Calculated properties

According to r²SCAN, Ag2MgSnS4 in I-4 has a closest Sn–S contact distance of 2.41 angstrom, a closest Mg–S contact distance of 2.45 angstrom and a closest Ag–S contact distance of 2.55 angstrom.

According to r2SCAN+rVV10 with HSE06 band edges, an AlAs(111)A [F-43m]/Sb2TeSe2(0001) [R3m] stack has a ΔEv (AlAs relative to Sb2TeSe2) of -0.98 eV.

At the MACE-MPA-0 (machine-learned potential) level, UGe3 in Pm-3m, cubic shows a maximum zone-centre vibrational frequency of the computational cell of 192.9 cm^-1.

At the r²SCAN level, CuNdSe2 in P21/c, monoclinic shows a C11 of 89.4 GPa, a C12 of 47.0 GPa, a C13 of 47.2 GPa, a C22 of 139 GPa, a C23 of 46.5 GPa and a C33 of 110 GPa.

At the r2SCAN+U level, tavorite LiFe(SO4)F in P-1 shows a frequency of the highest phonon mode of 1245 cm^-1, a frequency of the highest longitudinal optical (LO) mode at the Γ point of 1245 cm^-1, a first moment of the normalized phonon density of states of 445 cm^-1, a Debye temp. (from avg. phonon frequency) of 854 K, a width of the largest phonon bandgap of 336 cm^-1 and a zero-point energy of 82.8 meV atom⁻¹.

According to r2SCAN+U, V2CoK2O7 in P-421m, tetragonal has an average Bader volume per K atom of 20.0 Å3, an average Bader volume per Co atom of 11.9 Å3, an average Bader volume per V atom of 7.7 Å3 and an average Bader volume per O atom of 18.2 Å3.

At the r²SCAN level, MgCdS2 in P-4m2 shows a principal component of the electric field gradient at the sulfur site of -3.07 ×10²¹ V/m², a sulfur electric field gradient (EFG) asymmetry parameter of 0.82, a size of the S NMR quadrupolar coupling CQ of 5.16 MHz and a highest S NQR frequency of 2.85 MHz.

According to HSE06, CaNaPO4 in Cmcm, orthorhombic has a calculated Eg of 6.7 eV.

According to r²SCAN, AlSrB3O7 in Cmme, orthorhombic has a principal component of the electric field gradient at the strontium site of 9.65 ×10²¹ V/m², a strontium electric field gradient (EFG) asymmetry parameter of 0.55, a size of the Sr NMR quadrupolar coupling CQ of 71.2 MHz, a highest Sr NQR frequency of 11.6 MHz, a principal component of the electric field gradient at the aluminum site of -4.17 ×10²¹ V/m² and an aluminum electric field gradient (EFG) asymmetry parameter of 0.44.

According to r²SCAN, PdNi3Y2As4 in P-4m2, tetragonal has a mean imaginary dielectric constant ε₂ due to interband transitions at wavelengths of 800 to 2500 nm of 34.

At the r²SCAN level, Sn2Co3CuS8 in Imm2, orthorhombic shows an average Bader volume per Cu atom of 14.3 Å3, an average Bader volume per Co atom of 11.1 Å3, an average Bader volume per Sn atom of 14.2 Å3 and an average Bader volume per S atom of 21.6 Å3.

According to r2SCAN+rVV10, K5AgO2Se in P4/mmm has a principal component of the electric field gradient at the selenium site of 0.45 ×10²¹ V/m² and a selenium electric field gradient (EFG) asymmetry parameter of 0.00.

At the r²SCAN level, AlIn2Ti3 in P4/mmm, tetragonal shows a shear modulus μ of 69.2 GPa, a modulus of elasticity in tension of 171 GPa, a Poisson's ratio (μ) of 0.24, a calculated density of 6.12 g/cc, an incompressibility K of 108 GPa and a universal anisotropy factor AU of 0.35.

At the HSE06 level, Sr4GeSi3O16H8 in P1, triclinic shows an electron Fermi-surface complexity factor calculated with the HSE06 hybrid functional of 1, an effective mass m* of electrons along the axis of smallest mass from the HSE06 hybrid functional of 0.46 m0, a HSE06 conduction-band effective mass in the heavy-mass direction of 0.52 m0, a smallest HSE06-calculated vertical energy difference between the electron band and the next band near the CB edge of 1.91 eV, an assured n-type complexity factor calculated with the HSE06 hybrid functional of 1 and an assured electron density-of-states effective mass (HSE06) of 0.47 m0.

According to r²SCAN, Zn7Au2Mg3 in R-3m, rhombohedral has an Au 5d partial density of states at the Fermi level per eV per Au atom of 0.036 and a Zn 3d partial density of states at the Fermi level per eV per Zn atom of 0.005.

At the r2SCAN+U level, MoGaMnO6 in P42nm, tetragonal shows an averaged Mn self-IFC of 421 N/m, an averaged Ga self-IFC of 249 N/m, an averaged Mo self-IFC of 464 N/m and an averaged O self-IFC of 238 N/m.